Computed values

Q: What does r²SCAN+rVV10 with HSE06 band edges give for Al₂O₃(100) [C2/m] grown on InGaAs₂(001) [P4̄m2] [zincblende (100)]?
A: The valence-band edge of Al₂O₃ above that of InGaAs₂ is -3.82 eV and the conduction-band edge of Al₂O₃ above that of InGaAs₂ is 2.25 eV.

Task: estimate the DFT (r2SCAN) result for MoRhPt (No. 44).
Answer: avg. Bader vol. (Mo) 12.7 Å³, avg. Bader vol. (Rh) 14.6 Å³ and avg. Bader vol. (Pt) 16.7 Å³

Task: estimate the DFT (r2SCAN) result for Ca₂NiSi₂ (No. 12) (remark: metallic, and in good metals electrons carry most of the heat).
Answer: Pugh's ductility index (B/G) 1.87, longitudinal acoustic velocity 5.96 km s⁻¹, shear wave velocity 3.33 km s⁻¹, average sound velocity 3.71 km s⁻¹, ΘD 401 K and amorphous limit of the lattice thermal conductivity 0.93 W m⁻¹ K⁻¹

Q: What does DFT (r2SCAN) give for ScPdPt₂ (No. 123)?
A: The intraband plasma frequency Ωp is 4.8 eV, the Fermi-surface rms of the electron group velocity is 0.43 ×10⁶ m/s, the D(EF) including both spins is 0.76 per eV per atom, the λe-ph is 0.31, the transport EPC parameter is 0.33 and the median phonon energy weighted by α_tr²F(ω)/ω is 13 meV.

Task: estimate the r²SCAN+U result for Li₂Cu₂O(SO₄)₂ (No. 84).
Answer: E_above_hull 2 meV/atom and ρ 3.30 g cm⁻³

Task: estimate the DFT (r2SCAN) result for BaIrPdO₆ (No. 149).
Answer: lowest zone-center optical phonon frequency (negative if imaginary) 87.76 cm^-1

Q: What does r²SCAN+U give for MgZn₂Mn₃O₈ (No. 1)?
A: The elastic modulus c44 is 78.1 GPa, the elastic modulus c55 is 67.7 GPa, the elastic modulus c66 is 53.8 GPa, the elastic modulus c14 is -24.4 GPa, the elastic modulus c15 is 11.3 GPa and the elastic modulus c16 is -22.7 GPa.

Task: estimate the r²SCAN+U result for La₂MoO₅ (No. 83).
Answer: total magnetic moment per atom 0.00 μB per atom

Task: estimate the DFT (r2SCAN) result for YRh₂Zn₃ (No. 191).
Answer: bulk modulus K 131 GPa

Q: What does DFT (r2SCAN) give for alpha-SrSiO3 (C2/c)?
A: The r2SCAN band gap without spin-orbit coupling is 5.32 eV.

Task: estimate the DFT (r2SCAN) result for Cu4GeO4 (I41/a).
Answer: computed E_gap 0.73 eV

Q: What does DFT (r2SCAN) give for a neutral platinum vacancy (site 3 of 5) in Mn₃Pt₁₂Sn (No. 123) (32-atom cell)?
A: The mean density of states in a window of roughly ±0.4 eV centred on EF is 0.656 states/eV per atom, the electron spin polarization in an energy window around EF is 16.91 %, the total spin moment ms of the cell is 27.19 Bohr magnetons and the highest spin magnetic moment among all atomic sites is 4.057 Bohr magnetons.

Task: estimate the hybrid DFT (HSE06) result for an yttrium atom occupying a zirconium site in a-ZrSiO₄ (remark: this method failed its lab check; a learned potential made the glass).
Answer: standard deviation of the (0/-1) charge transition level above the VBM across sites 0.33 eV

Task: estimate the DFT (r2SCAN) result for K₂Ti₄O₉ (No. 12).
Answer: BTE-calculated LTC along the a axis at room temperature using r2SCAN 1.21 W m⁻¹ K⁻¹, r2SCAN lattice thermal conductivity κL in the b direction at room temperature from the phonon Boltzmann equation 4.22 W m⁻¹ K⁻¹, lattice contribution to the c-axis thermal conductivity at room temperature from Boltzmann transport theory at the r2SCAN level 2.21 W m⁻¹ K⁻¹, Λ at κ_cum/κL = 0.5 (r2SCAN phonon BTE, 300 K) 6.3 nm, average LTC at room temperature excluding isotope scattering, from r2SCAN Boltzmann transport calculations 2.53 W m⁻¹ K⁻¹ and four-phonon contribution to the total scattering rate of heat-carrying phonons at room temperature (BTE, r2SCAN) 10.6 %

Task: estimate the r²SCAN+rVV10 result for YRhOsS₅ (No. 12).
Answer: ΔHf -1.08 eV/atom

Q: What does DFT (PBEsol) give for CuIn3 (Pm-3m)?
A: The V/N is 21.2 A^3/atom.